Calculated properties

crystal & space group & system & method & result \\
\hline
Cu4Ni5Co & P4/mmm & -2.4% uniaxial strain along [100] & PBEsol+DMFT & electronic specific heat coefficient 81.18 mJ/(mol K²) \\
Sr2Ir4InSb3 & P-4m2 & - & DFT (r2SCAN) & distance to the convex hull 27 meV/atom; cohesive energy 4.77 eV per atom; density of states at the Fermi level 0.48 per eV per atom; Sommerfeld parameter γ from the bare DOS at EF 11.3 mJ/(mol K²); D_calc 10.8 g/cm³; heat of formation with spin-orbit effects included -0.543 eV per atom \\
LaFeSi2 & R-3m & (11-20) surface, 3.9 Å film & PBEsol+DMFT & electronic specific heat coefficient 35.280 mJ/(mol K²) \\
Ta2NbSi2 & P4/mbm & (100) surface, 6.7 Å film & PBEsol+DMFT & electronic specific heat coefficient 14.840 mJ/(mol K²) \\